Simulation summary

I41/amd Mo2N(100) on P63/mmc Hf2S(0001) by r²SCAN+rVV10 -> work of separation (WoS) 4.77 J m-2, shortest interatomic distance across the interface 2.11 Å, V_CPD -0.45 eV
MnRh5Zn6 (space group Immm) by r²SCAN -> largest sphere-integrated spin magnetic moment 4.02 μ_B
Ca2YInO (space group P4/mmm) by r²SCAN -> abs(CQ) for O 0.792 MHz, highest O NQR frequency 0.238 MHz
Rb2WO4 (rubidium tungstate) (space group C2/m), temperature: 900, carriers: electrons, doping: 19 by AMSET, without screening, in r²SCAN with spin-orbit coupling -> electron mobility at 900 K (AMSET) 2 cm2/V·s, Seebeck coefficient calculated with AMSET at 900 K and an electron concentration of 10¹⁹ cm⁻³ -372 uV/K, maximum n-type power factor at 900 K (AMSET) 0.8 μW/(cm K²)
PdCu6Zn2 (space group Immm) by r²SCAN -> spectral width of the indefinite-permittivity range 0.00 eV, mean imaginary part of the interband dielectric function from 800 to 2500 nm 31
SrPbSiO5 (space group C2/c) by r²SCAN -> net magnetization 0.0 μB/atom
Pm-3m NdZn(100) on P-4m2 Si3Ge(110) [diamond structure (100)] by r²SCAN+rVV10 -> shortest interatomic distance across the interface 2.44 Å, interface dipole potential -1.41 eV
SnP3 (space group R-3m) by r²SCAN -> mean Sn on-site force constant 98 N/m, mean P on-site force constant 157 N/m
Tl2BaTe2 (space group R-3m) by r²SCAN+rVV10 shifted to the HSE06 gap -> n∞ 2.98, optical dielectric constant 8.91, real refractive index (589 nm) 3.53, double refraction at long wavelengths 0.180, birefringence value (Δn) at λ = 589 nm 0.319, E_onset (direct absorption, α = 1/μm) 2.44 eV
Pt2Te3 (space group R-3c) by r²SCAN+rVV10 -> ΔEf -0.3 eV per atom
Au2O3 (auric oxide) (space group Fdd2), T/K = 600 by r²SCAN -> median group velocity of heat-carrying phonons along the direction of highest thermal conductivity 1.8 km s⁻¹, median relaxation time of heat-carrying phonons along the highest-κ direction 22 ps
ScCoZn11 (space group C2/m) by r²SCAN -> product of resistivity and electron mean free path along the least favourable axis 22.8 ×10⁻¹⁶ Ω m²
Dion–Jacobson CsLaTa2O7 by r²SCAN -> mean atoms-in-molecules (AIM) basin volume for Cs 34.4 Å^3, mean atoms-in-molecules (AIM) basin volume for La 17.3 Å^3, mean atoms-in-molecules (AIM) basin volume for Ta 9.4 Å^3, mean atoms-in-molecules (AIM) basin volume for O 14.7 Å^3
MoO3 (molybdenum(VI) oxide) (space group Pna2_1), fluorine on the oxygen site, crystallographic site 4a located at 0.2, 0.29, 0.46 by HSE (remark: further charges may be stable) -> E(1+/0) - E_VBM 2.76 eV, E_CBM - E(1+/0) 0.31 eV
Al2TaC3 (space group P-3m1), on the lattice of Zr2TaC3 by GGA-PBEsol -> average nearest-neighbor distance 2.251 Å, mean bond length between the Al site and its 6 nearest neighbours 2.316 Å
Mn3Cr3S8 (space group R-3m) by r²SCAN -> average Bader charge of Mn 1.28 e, average Bader charge of Cr 1.43 e, average Bader charge of S -1.01 e
SrZnBiSb (100) (space group I4/mmm), slab thickness = 4.5 Å by PET-OMat-S (machine-learned potential) -> surface energy 0.4 J m-2
Sc6Mg2ON (space group Fm-3m) by r²SCAN -> cell volume per atom 18 Å^3/atom
Cs2CdGeCl6 (space group Fm-3m) by r²SCAN -> lowest ω_opt(Γ) (< 0 if imaginary) 44.20 cm⁻¹
RbCdZrF7 (space group Cmcm) by HSE -> optical dielectric constant 2.17, index of refraction 1.47, double refraction 0.018, below-gap reflectance 0.037, optical polarizability 10.8 Å³ per formula unit
Sc2HfAg (space group P4/mmm) by GGA-PBEsol (remark: doubtful) -> electronic DOS in a window of about ±0.2 eV centered on the Fermi energy 1.026 states/eV per atom, average band velocity magnitude at EF 2.808 10⁵ m/s
La2Ta3O8S2 (space group Pnnm), carbon on the oxygen site, at (x, y, z) = (0.13, 0.55, 0), Wyckoff 4g by r²SCAN with HSE06 band edges (remark: further charges may be stable) -> luminescence band width at 300 K for capture of an electron by the defect with charge -1 0.40 eV
Y2FeNi2 (space group Cmce) by r²SCAN (remark: not an altermagnet) -> spin polarisation of the current along its most favourable direction 0.00 %, maximal altermagnetic spin-splitting energy 0.00 eV, average AM spin splitting 0.000 eV
BaNbSbO6 (space group P-31c) by r²SCAN -> Fröhlich polaron constant α of conduction electrons 4.28, polaron binding energy E_pol (electron) 230 meV, dimensionless Fröhlich hole–phonon coupling constant 4.27, E_bind of the hole polaron 252 meV, hole polaron effective mass 4.7 mₑ, mean LO phonon frequency ωLO 55 meV
Ca2Ni4InSn3 (space group P-4m2) by r²SCAN -> 3d orbital population per Ni atom (occupied states) 9.0, occupied Ni 3d band center relative to the Fermi level -1.69 eV, 5s orbital population per In atom (occupied states) 1.3, occupied In 5s band center relative to the Fermi level -5.84 eV, 5p orbital population per In atom (occupied states) 2.4, occupied In 5p band center relative to the Fermi level -3.13 eV
MgAl2SnO6 (space group R3) by r²SCAN -> basal-plane hole effective mass 2.8 mₑ, mh* (∥ c) 3.5 mₑ
ordered MoSe0.5S1.5 (space group P3m1), hydrogen in an interstitial position by HSE -> E(1+/0) - E_VBM 1.10 eV, E_CBM - E(1+/0) 0.07 eV
Hg2Nb2O7 pyrochlore by HSE -> computed energy gap 2.0 eV [experiment: band gap = 1.8 eV (n-type electrode)]
alpha-ZrI2 (space group P21/m) by r²SCAN+rVV10 -> me* along b 0.44 mₑ, effective mass of electrons along the crystallographic a axis 2.0 mₑ
La4In (space group P2_1/c) by r²SCAN -> modulus of elasticity in shear 8.5 GPa, Young's modulus of elasticity 23.5 GPa, Poisson's ratio 0.38, density 6.63 g/cm^3, bulk modulus 33.2 GPa, elastic anisotropy index Aᵁ 25
CsBrO4 (cesium perbromate) (space group I4_1/amd) by AFQMC on cohesion (with the RPA's size correction) -> E_coh (AFQMC) 2.65 eV per atom, correlation share of E_coh 83 %
glassy ScO (atomic ratio Sc:O = 40:60), fluorine on the oxygen site by HSE (remark: this method missed its lab check; a learned potential made the glass; only 2 of 6 sites gave a value) -> σ[ε_vert(0→+1) − E_VBM] over sites 0.70 eV